Calculated properties

crystal  space group  functional  ωp [eV]  Fermi-surface rms of the electron group velocity [×10⁶ m/s]  DOS at EF summed over both spin channels [per eV per atom]  total e–ph coupling constant  electron–phonon transport coupling constant λtr  energy below which phonons contribute 50% of the transport coupling constant λtr [meV]
ZrCuSn2  #129  PBEsol + SOC  4.2  0.51  0.51  0.46  0.46  13